Task: estimate the DFT (r2SCAN) result for NbTiN2 [I41/amd].
Answer: unit-cell volume 162.2 Å³, number of atoms in the cell 16 and volume per atom 10.14 Å³

Task: estimate the DFT (r2SCAN) result for Ga3Pr3Ge2O10S3 [P-62c].
Answer: unit-cell volume 656.0 Å³, number of formula units Z 2 and volume per atom 15.62 Å³

Task: estimate the DFT (r2SCAN) result for PtZn2O4 [Imma].
Answer: unit-cell volume (Z = 4) 312.8 Å³

Task: estimate the DFT-PBEsol result for ZnPbO3 [R32].
Answer: unit-cell volume (hexagonal axes) 369.9 Å³ and number of formula units Z 6

Task: estimate the r2SCAN+rVV10 result for C12H12AgN5O5S [P-1].
Answer: unit-cell volume 713.5 Å³ and number of formula units Z 2

Q: What does DFT (r2SCAN) give for GaTi2Si [Amm2]?
A: The unit-cell volume is 124.4 Å³ and the number of formula units Z is 2.

Task: estimate the OFR2 result for hexagonal close-packed nickel.
Answer: unit-cell volume 20.86 Å³ and number of atoms in the cell 2

Q: What does DFT-PBEsol give for NaGe3 [Pm-3m]?
A: The unit-cell volume is 75.59 Å³, the number of formula units Z is 1 and the volume per atom is 18.90 Å³.

Q: What does WC give for zircon-type lutetium orthovanadate?
A: The unit-cell volume (24 atoms) is 305.0 Å³ and the volume per atom is 12.71 Å³.

Q: What does SevenNet-0 (machine-learned potential) give for Zn2PCl [I-42d]?
A: The unit-cell volume (Z = 4) is 362.0 Å³ and the volume per atom is 22.63 Å³.

Q: What does PET-MAD-S 1.6 (machine-learned potential) give for Mo2TaNb [Fm-3m]?
A: The unit-cell volume is 268.9 Å³, the number of formula units Z is 4 and the volume per atom is 16.81 Å³.

Task: estimate the DFT-PBEsol result for Al5P2AsSb2 [Imm2] (remark: doubtful: it relaxed to a cell whose proportions differ from the given one's by over 8%).
Answer: unit-cell volume 483.2 Å³ and number of formula units Z 2